scandium zinc antimonide (ScZn2Sb) [I4/mmm, tetragonal] by mBEEF => unit cell volume (8 atoms) 153.3 Å³
BiAsTeSe2 [R3m, rhombohedral] by HSE06+D3 => unit cell volume (hexagonal axes, 15 atoms) 385.5 Å³
strontium palladium arsenide (SrPdAs) [P2_13, cubic] by r²SCAN+rVV10 => unit cell volume 285.5 Å³, number of atoms in the cell 12, volume per atom 23.79 Å³
cadmium chloride (CdCl2) [R-3m, rhombohedral] by r²SCAN+D4 => unit cell volume (hexagonal axes) 225.8 Å³, number of atoms in the cell 9
Ba-Sr-Au compound Ba5Sr3Au4 [Cm, monoclinic] by SevenNet-l3i5 (machine-learned potential) => unit cell volume 1226 Å³, number of formula units Z 2, volume per atom 51.07 Å³
LiCaBi [F-43m] by HSE06 => unit cell volume 376.8 Å³, number of formula units Z 4, volume per atom 31.40 Å³
Mg-Pd-Sn compound Mg2Pd3Sn [Cmmm, orthorhombic] by r²SCAN => unit cell volume 197.9 Å³, number of formula units Z 2
Ti-Fe compound Ti3Fe [P6_3/mmc, hexagonal] by PBEsol => unit cell volume 117.6 Å³, number of formula units Z 2
potassium gallium chromium oxide (KGaCr2O8) [C2/m, monoclinic] by r²SCAN => unit cell volume (24 atoms) 354.7 Å³, volume per atom 14.78 Å³
La5SbTe3I [I4mm, tetragonal] by r²SCAN+rVV10 => unit cell volume (Z = 2) 677.6 Å³
CuI2Br [P2_1/m, monoclinic] by SevenNet-l3i5 (machine-learned potential) => unit cell volume (Z = 2) 275.3 Å³
ruthenium cobalt nickel silicide (RuCo2Ni2Si10) [R3m, rhombohedral] by LDA => unit cell volume (hexagonal axes, 45 atoms) 580.5 Å³